Simulation summary

wurtzite BeO, beryllium vacancy (V_{Be}); r2SCAN with HSE06 band edges (remark: further charges may be stable); zero-phonon line energy E_ZPL for capture of an electron by the defect with charge -1: 6.17 eV; relaxation energy E_rel (electron capture, initial charge -1): 1.31 eV; mean phonon energy E_ph for capture of an electron by the -1 charge state: 111 meV; lower limit of the Huang-Rhys parameter for electron capture at q = -1: 11.8; classical NMP barrier (e⁻ capture, initial charge state -1): 4.50 eV; emission peak energy for radiative electron capture in charge state -1: 4.86 eV
Na2Cu4S3 (C2/m), holes; r2SCAN with spin–orbit coupling (remark: The undoped crystal's own electrons and holes change the coefficient by 10 μV/K or more up to 10¹⁹ per cm³ at 300 K, up to 10²⁰ at 600 K and up to 10²⁰ at 900 K, and the second set's often at heavier doping and lower temperature too. Those values hang on the gap, and on giving electrons and holes the same relaxation time. r2SCAN usually makes a gap too narrow. HSE06 gives these bands a gap of 0.78 eV); Seebeck coefficient at room temperature and a carrier concentration of 1e+18 cm⁻³: 176 μV/K; Seebeck coefficient at room temperature and a carrier concentration of 1e+19 cm⁻³: 290 μV/K; Seebeck coefficient at room temperature and a carrier concentration of 1e+20 cm⁻³: 134 μV/K; Seebeck coefficient at room temperature and a carrier concentration of 1e+21 cm⁻³: 28 μV/K
cubic Ca(111) on a hexagonal InGaO3(0001) substrate; r2SCAN+rVV10 with HSE06 band edges (remark: this method failed a lab check: a barrier's change between two metals on one substrate); E_c − E_F at the interface: -0.33 eV; E_F − E_v at the interface: 3.63 eV
SrPaNbO6 (P-31c, No. 163); r2SCAN meta-GGA; O 2p electron count per atom (filled states): 4.8; occupied O 2p band center relative to the valence band maximum: -1.84 eV
RbSe2Br6 (C2/c); r2SCAN+rVV10; formation enthalpy: -0.47 eV per atom
MgZr5Ru6 (P-3m1, No. 164), spin-orbit: if heavy; r2SCAN meta-GGA; phonon-limited electrical resistivity at room temperature in the lowest-resistivity direction: 7.62 μΩ-cm; maximum-to-minimum directional resistivity ratio: 1.18; Ziman resistivity ρ_e-ph at T = 77 K (r²SCAN plus SOC correction, if any): 1.13 μΩ-cm; d ln ρ_e-ph/dT at room temperature (r2SCAN, SOC-corrected where applicable): 0.368 % per K; τ_Drude (300 K, r2SCAN, SOC-corrected where applicable): 31.5 fs; plasma frequency ω_p (r²SCAN, with any spin-orbit correction): 4.40 eV
Ni6GeAs (P4/mmm, No. 123); r2SCAN meta-GGA; real part of the dielectric function at 633 nm: -16; imaginary part of the dielectric function at 633 nm: 27
LaAl3AmO7 (P21, No. 4); r2SCAN meta-GGA; m_h* (∥ b): 16 m_e
AgPdAu6 (I4/mmm); DFT (PBEsol); bulk modulus: 172 GPa
La6CuSe5 (C2/m, No. 12); r2SCAN+rVV10; wavelength of the reflectance dip: 530 nm; R_min at the reflectivity dip: 13 %
HfZr4TiSi4 (P4/m, No. 83), (120) surface; r2SCAN meta-GGA; surface energy σ: 2.24 J/m²
Zn4Hg3Se3Te4 (R3m, No. 160), +2% biaxial strain in the (0001) plane; SevenNet-0 (machine-learned potential); atomic volume: 30.5 Å^3/atom